DFT results

We ran PET-MAD-S 1.6 (machine-learned potential) on ruthenium (Ru) (+2% [1-100] uniaxial strain, lateral dimensions fixed) and found that its lowest optical phonon at the zone centre (negative if imaginary) is 183.1 cm⁻¹. When Fe migration by the vacancy mechanism in InP (F-43m) (zinc-blende, on In's site, paired with a vacancy of In, charge -3, unpaired electrons: 5) is calculated with hybrid DFT (HSE06), the migration barrier (in all three dimensions) is 1.65 eV and the top of the highest hop in which the guest moves is 1.34 eV. When hexagonal Ag3In2Sr (P6/mmm, No. 191) is calculated with WC (remark: doubtful: it includes the strain energy of another functional's geometry), the formation energy is -0.25 eV/atom. When orthorhombic Cu11Sr3 (Immm, No. 71) is calculated with DFT (r2SCAN), the calculated band gap is 0.00 eV.